Within DFT-r2SCAN, Ca₂AuGa₇ (P4mm) is found to have a 5d orbital population per Au atom (occupied states) of 9.6, an EF-referenced center of mass of the occupied Au 5d partial DOS of -5.38 eV, a 4s orbital population per Ga atom (occupied states) of 1.1, an EF-referenced center of mass of the occupied Ga 4s partial DOS of -6.67 eV, a 4p orbital population per Ga atom (occupied states) of 2.3 and an EF-referenced center of mass of the occupied Ga 4p partial DOS of -3.63 eV.
Ti₂Nb₆Pt (C2/m) was studied in DFT-r2SCAN, where its 3d orbital population per Ti atom (occupied states) equals 2.8, its EF-referenced center of mass of the occupied Ti 3d partial DOS equals -1.36 eV, its 4d orbital population per Nb atom (occupied states) equals 4.3, its EF-referenced center of mass of the occupied Nb 4d partial DOS equals -1.77 eV, its 5d orbital population per Pt atom (occupied states) equals 8.7 and its EF-referenced center of mass of the occupied Pt 5d partial DOS equals -4.30 eV.
Ba₂PdPt₃As₄ (P4̄m2) was studied in DFT-r2SCAN, where its 4s orbital population per As atom (occupied states) equals 1.7, its EF-referenced center of mass of the occupied As 4s partial DOS equals -11.31 eV, its 4p orbital population per As atom (occupied states) equals 3.8 and its EF-referenced center of mass of the occupied As 4p partial DOS equals -3.75 eV.
Within DFT-r2SCAN, Ca₅Ga₂P₆ (Pbam) is found to have a 4s orbital population per Ga atom (occupied states) of 1.1, a gallium 4s band centre (filled states only, valence band top at zero) of -7.79 eV, a 4p orbital population per Ga atom (occupied states) of 2.0, a 3p orbital population per P atom (occupied states) of 4.4 and a phosphorus 3p band centre (filled states only, valence band top at zero) of -2.55 eV.
BaGe₂F₆ (C2/c) was studied in DFT-r2SCAN, where its 2p orbital population per F atom (occupied states) equals 5.7 and its fluorine 2p band centre (filled states only, valence band top at zero) equals -3.91 eV.
K₃Na₂ZnF₉ (P3̄m1) was studied in DFT-r2SCAN, where its 3p orbital population per K atom (occupied states) equals 6.0, its EF-referenced center of mass of the occupied K 3p partial DOS equals -10.06 eV, its 3d orbital population per Zn atom (occupied states) equals 9.6, its EF-referenced center of mass of the occupied Zn 3d partial DOS equals -5.12 eV, its 2p orbital population per F atom (occupied states) equals 5.7 and its EF-referenced center of mass of the occupied F 2p partial DOS equals -1.56 eV.
Within DFT-r2SCAN, LaScO₃ (P6₃/mmc) is found to have a 2p orbital population per O atom (occupied states) of 4.9 and an oxygen 2p band centre (filled states only, valence band top at zero) of -1.59 eV.
Ca3Pd2Sn4 (C2/m) was studied in DFT-r2SCAN, where its 4d orbital population per Pd atom (occupied states) equals 9.4, its EF-referenced center of mass of the occupied Pd 4d partial DOS equals -3.22 eV, its 5s orbital population per Sn atom (occupied states) equals 1.6, its EF-referenced center of mass of the occupied Sn 5s partial DOS equals -7.39 eV, its 5p orbital population per Sn atom (occupied states) equals 3.2 and its EF-referenced center of mass of the occupied Sn 5p partial DOS equals -2.44 eV.
Within DFT-r2SCAN, Y3BS2 (Fddd) is found to have a 4d orbital population per Y atom (occupied states) of 1.9, a 2p orbital population per B atom (occupied states) of 2.7, an EF-referenced center of mass of the occupied B 2p partial DOS of -0.63 eV, a 3p orbital population per S atom (occupied states) of 4.7 and an EF-referenced center of mass of the occupied S 3p partial DOS of -4.22 eV.
TlCdAsTe₃ (P2₁/m) was studied in r2SCAN+rVV10, where its 6s orbital population per Tl atom (occupied states) equals 1.9, its thallium 6s band centre (filled states only, valence band top at zero) equals -4.90 eV, its 6p orbital population per Tl atom (occupied states) equals 1.2, its thallium 6p band centre (filled states only, valence band top at zero) equals -3.83 eV, its 4d orbital population per Cd atom (occupied states) equals 10 and its cadmium 4d band centre (filled states only, valence band top at zero) equals -8.53 eV.
YCoIn₄ (Pmma) was studied in DFT-r2SCAN, where its 4d orbital population per Y atom (occupied states) equals 2.1, its EF-referenced center of mass of the occupied Y 4d partial DOS equals -2.46 eV, its 3d orbital population per Co atom (occupied states) equals 8.0, its EF-referenced center of mass of the occupied Co 3d partial DOS equals -1.84 eV, its 5s orbital population per In atom (occupied states) equals 1.1 and its EF-referenced center of mass of the occupied In 5s partial DOS equals -6.20 eV.
Within DFT-r2SCAN, LaYRu (P21/c) is found to have a 5d orbital population per La atom (occupied states) of 2.2, an EF-referenced center of mass of the occupied La 5d partial DOS of -1.93 eV, a 4f orbital population per La atom (occupied states) of 0.2, an EF-referenced center of mass of the occupied La 4f partial DOS of -1.71 eV, a 4d orbital population per Y atom (occupied states) of 1.8 and an EF-referenced center of mass of the occupied Y 4d partial DOS of -1.69 eV.
PbMn(SeO₄)₂ (R32) was studied in r2SCAN+U, where its 4p orbital population per Se atom (occupied states) equals 1.4, its selenium 4p band centre (filled states only, valence band top at zero) equals -6.21 eV, its 2p orbital population per O atom (occupied states) equals 4.9 and its oxygen 2p band centre (filled states only, valence band top at zero) equals -3.10 eV.
Within r2SCAN+rVV10, Rb2GaAlTe4 (Fddd) is found to have a 4p orbital population per Rb atom (occupied states) of 6.0, a rubidium 4p band centre (filled states only, valence band top at zero) of -11.38 eV, a 4s orbital population per Ga atom (occupied states) of 1.1, a gallium 4s band centre (filled states only, valence band top at zero) of -6.74 eV, a 4p orbital population per Ga atom (occupied states) of 1.9 and a 3p orbital population per Al atom (occupied states) of 1.9.
Within r2SCAN+rVV10, Rb₂TiCl₅F (I4mm) is found to have a 4p orbital population per Rb atom (occupied states) of 6.0, a rubidium 4p band centre (filled states only, valence band top at zero) of -8.55 eV, a 3d orbital population per Ti atom (occupied states) of 2.1, a titanium 3d band centre (filled states only, valence band top at zero) of -2.84 eV, a 3p orbital population per Cl atom (occupied states) of 5.5 and a chlorine 3p band centre (filled states only, valence band top at zero) of -1.45 eV.
Within DFT-r2SCAN, Sr₂Ir₄Ga₃Sn (P4̄m2) is found to have a 5s orbital population per Sn atom (occupied states) of 1.4, an EF-referenced center of mass of the occupied Sn 5s partial DOS of -8.09 eV, a 5p orbital population per Sn atom (occupied states) of 2.6 and an EF-referenced center of mass of the occupied Sn 5p partial DOS of -3.91 eV.